Calculated properties

[DFT-r2SCAN] V-Co-Pt compound V2CoPt8 (space group C2/m): site moments (V) = -1.14 μB, site moments (Co) = 2.22 μB
[DFT-r2SCAN] Mn-Ni compound MnNi3 (space group Cmmm): site moments (Mn) = 3.52 μB; vs lab value: MnNi3 (Pm-3m): ordered moment 3.2 μB (for Mn, ordered alloy)
[r²SCAN+rVV10] lithium plutonium bromide LiPu3Br8 (space group R-3m): site moments (Pu) = 5.28 μB
[DFT-r2SCAN] SnV2O6 (space group P-31m): site moments (V) = 0.77 μB
[DFT-r2SCAN] Sc2Fe3Ir (space group P63/mmc): site moments (Sc) = -0.53 μB, site moments (Fe) = 2.70 μB, site moments (Ir) = 0.47 μB
[DFT-r2SCAN] Nb-Cr-Ru-Zn compound NbCrRuZn (space group F-43m): site moments (Nb) = -0.31 μB, site moments (Cr) = 3.02 μB, site moments (Ru) = 0.16 μB
[DFT-r2SCAN] Mo-Pd-Au compound MoPd12Au3 (space group P4/mmm): site moments (Mo) = -0.31 μB
[r²SCAN+U] nickel iron oxide NiFe5O8 (space group C2/m): site moments (Ni) = 1.66 μB